Computed values

Formula & Symmetry & Functional & Result \\
\hline
monoclinic Y$_{6}$SiSe$_{5}$ & C2/m & r²SCAN & cell volume 582.0 Å³; number of formula units Z 2 \\
rhombohedral Ru$_{2}$N & R$\bar{3}$m & PET-OMat-S (machine-learned potential) & cell volume (hexagonal axes) 100.5 Å³; number of atoms in the cell 9 \\
tetragonal Mg$_{3}$SeTe$_{2}$ & I$\bar{4}$m2 & PET-MAD-S 1.6+D3(BJ) (machine-learned potential) & cell volume 366.5 Å³; number of formula units Z 2 \\
trigonal RbPtO$_{6}$I & P312 & WC & cell volume 151.5 Å³; number of atoms in the cell 9; volume per atom 16.83 Å³ \\
Na2HCl & P4/mmm & LDA & cell volume (4 atoms) 72.87 Å³ \\
tetragonal Na$_{2}$SrGeS$_{4}$ & I$\bar{4}$2m & PET-MAD-S 1.6 (machine-learned potential) & cell volume (Z = 2) 385.1 Å³; volume per atom 24.07 Å³ \\
triclinic Fe$_{2}$Al$_{13}$ & P$\bar{1}$ & r²SCAN & cell volume 223.4 Å³; number of atoms in the cell 15 \\
monoclinic LiB$_{4}$N$_{4}$ & C2/m & r2SCAN+rVV10 & cell volume 483.8 Å³; number of atoms in the cell 54 \\
orthorhombic TlPbSe$_{2}$ & Cmmm & r²SCAN & cell volume 460.6 Å³; number of formula units Z 4 \\
1T-HfSe2 & P-3m1 & LDA & cell volume 69.46 Å³; number of atoms in the cell 3; volume per atom 23.15 Å³ \\
monoclinic Mn$_{3}$Ag$_{5}$ & P2/m & PBEsol & cell volume 125.9 Å³; number of atoms in the cell 8 \\
ThSi & Pnma & PBEsol & cell volume (Z = 4) 188.2 Å³; volume per atom 23.53 Å³ \\
CsAgSnCl6 & P312 & PET-MAD-S 1.6 (machine-learned potential) & cell volume (Z = 1) 311.0 Å³; volume per atom 34.56 Å³ \\
orthorhombic LuSBr & Pmmn & HSE06 & cell volume (Z = 2) 194.9 Å³ \\
tetragonal TiNb$_{2}$Cd & P4$_{2}$/mmc & SevenNet-l3i5 (machine-learned potential) & cell volume (Z = 2) 148.8 Å³; volume per atom 18.59 Å³ \\
tetragonal PbAl$_{2}$Te$_{4}$ & I422 & r2SCAN+rVV10 & cell volume 448.3 Å³; number of atoms in the cell 14 \\
AgAuAl2O4 & P-6m2 & PBEsol & cell volume 88.10 Å³; number of atoms in the cell 8 \\
tetragonal NaLiH$_{2}$ & P4/mmm & PBEsol & cell volume 44.38 Å³; number of formula units Z 1; volume per atom 11.09 Å³ \\
monoclinic Sc$_{3}$InN$_{4}$ & C2/m & PET-OMAD-S (machine-learned potential) & cell volume 183.8 Å³; number of formula units Z 2 \\
K2Zn3SnP4 & C222 & r2SCAN+rVV10 & cell volume 453.2 Å³; number of atoms in the cell 20 \\
Sr3Ga3Ge2NbO14 & P321 & r²SCAN & cell volume 312.1 Å³; number of atoms in the cell 23 \\
trigonal MnCo$_{3}$GaAl & P3m1 & r²SCAN & cell volume 69.96 Å³; number of atoms in the cell 6; volume per atom 11.66 Å³ \\
orthorhombic TiPtNiZn & F222 & PET-OMat-S (machine-learned potential) & cell volume 221.5 Å³; number of atoms in the cell 16 \\
beta-gallium monoselenide & P6$_{3}$/mmc & r²SCAN & cell volume 205.7 Å³; number of atoms in the cell 8 \\